{"compound": "BaBi3", "space_group": "Cmcm", "method": "r²SCAN+rVV10", "reflectance (450 nm) [%]": 48, "reflectance (550 nm) [%]": 61, "reflectance (633 nm) [%]": 66, "reflectance (650 nm) [%]": 67}
{"compound": "LaZnGe", "space_group": "P-6m2", "method": "r2SCAN", "reflectance (450 nm) [%]": 43, "reflectance (550 nm) [%]": 39, "reflectance (633 nm) [%]": 40, "reflectance (650 nm) [%]": 43}
{"compound": "tetragonal ZrNbIr₆", "space_group": "P4/mmm, no. 123", "method": "r2SCAN", "reflectance (450 nm) [%]": 61, "reflectance (550 nm) [%]": 58, "reflectance (633 nm) [%]": 53, "reflectance (650 nm) [%]": 52}
{"compound": "monoclinic BaRhPtBi₂", "space_group": "P2₁/m, no. 11", "method": "r²SCAN+rVV10", "reflectance (450 nm) [%]": 39, "reflectance (550 nm) [%]": 47, "reflectance (633 nm) [%]": 53, "reflectance (650 nm) [%]": 54}
{"compound": "tetragonal LaPd₆In", "space_group": "P4/mmm, no. 123", "method": "r2SCAN", "reflectance (450 nm) [%]": 52, "reflectance (550 nm) [%]": 56, "reflectance (633 nm) [%]": 55, "reflectance (650 nm) [%]": 55}
{"compound": "cubic PdAg₃", "space_group": "Pm3̄m, no. 221", "method": "r2SCAN", "reflectance (450 nm) [%]": 48, "reflectance (550 nm) [%]": 61, "reflectance (633 nm) [%]": 67, "reflectance (650 nm) [%]": 67}
{"compound": "Sc4Ni2PdIn", "space_group": "R-3m", "method": "r2SCAN", "reflectance (450 nm) [%]": 42, "reflectance (550 nm) [%]": 42, "reflectance (633 nm) [%]": 40, "reflectance (650 nm) [%]": 40}
{"compound": "tetragonal V₂RhPt", "space_group": "P4/mmm, no. 123", "method": "r2SCAN", "reflectance (450 nm) [%]": 64, "reflectance (550 nm) [%]": 64, "reflectance (633 nm) [%]": 66, "reflectance (650 nm) [%]": 65}
{"compound": "orthorhombic Zr₃Ni₃Zn", "space_group": "Cmcm, no. 63", "method": "r2SCAN", "reflectance (450 nm) [%]": 53, "reflectance (550 nm) [%]": 53, "reflectance (633 nm) [%]": 57, "reflectance (650 nm) [%]": 58}
{"compound": "cubic La₃CSb", "space_group": "Pm3̄m, no. 221", "method": "r²SCAN+rVV10", "reflectance (450 nm) [%]": 34, "reflectance (550 nm) [%]": 28, "reflectance (633 nm) [%]": 23, "reflectance (650 nm) [%]": 24}
{"compound": "Sc2Cu2Ga", "space_group": "P4/mbm", "method": "r2SCAN", "reflectance (450 nm) [%]": 51, "reflectance (550 nm) [%]": 49, "reflectance (633 nm) [%]": 55, "reflectance (650 nm) [%]": 56}
{"compound": "rhombohedral strontium subnitride", "space_group": "R3̄m, no. 166", "method": "r²SCAN+rVV10", "reflectance (450 nm) [%]": 27, "reflectance (550 nm) [%]": 21, "reflectance (633 nm) [%]": 21, "reflectance (650 nm) [%]": 21}